{"compound": "Nb4Pd3P8", "space_group": "P-4m2", "method": "GGA-PBE", "unit cell volume (15 atoms) [Å³]": 231.5}
{"compound": "TiSiC2", "space_group": "P3m1", "method": "SevenNet-0 (machine-learned potential)", "cell volume V [Å³]": 46.69, "number of atoms in the cell": 4}
{"compound": "ZrWGa6", "space_group": "C2/m", "method": "MACE-MPA-0 (machine-learned potential)", "unit cell volume (Z = 2) [Å³]": 258.1}
{"compound": "Hf3S2SeTe3", "space_group": "R3", "method": "rVV10", "unit cell volume (hexagonal axes) [Å³]": 744.0, "number of formula units Z": 3, "volume per atom [Å³]": 27.56}
{"compound": "Cd7HgSe6Te2", "space_group": "Amm2", "method": "PET-OMAD-S (machine-learned potential)", "cell volume V [Å³]": 948.9, "number of formula units Z": 2}
{"compound": "nevskite (BiSe)", "space_group": "P-3m1", "method": "PET-OMAD-S+D3(BJ) (machine-learned potential)", "unit cell volume (12 atoms) [Å³]": 328.9}
{"compound": "NbW5Ta2", "space_group": "I4/mmm", "method": "rMS-RPBEl", "unit cell volume (Z = 2) [Å³]": 262.7, "volume per atom [Å³]": 16.42}
{"compound": "Li2ThBr2I4", "space_group": "C2/m", "method": "r²SCAN", "unit cell volume (18 atoms) [Å³]": 757.2}
{"compound": "K3F2Br", "space_group": "Immm", "method": "GGA-PBEsol", "unit cell volume [Å³]": 298.2, "number of formula units Z": 2}
{"compound": "Ga-III", "method": "r²SCAN+D3(BJ)", "conventional cell volume [Å³]": 34.89, "number of atoms in the cell": 2, "volume per atom [Å³]": 17.44}
{"compound": "TaMoRu2Au2", "space_group": "Amm2", "method": "MACE-MPA-0 (machine-learned potential)", "unit cell volume (Z = 2) [Å³]": 193.5}
{"compound": "In2ClI", "space_group": "Amm2", "method": "rev-vdW-DF2", "unit cell volume (8 atoms) [Å³]": 269.6, "volume per atom [Å³]": 33.70}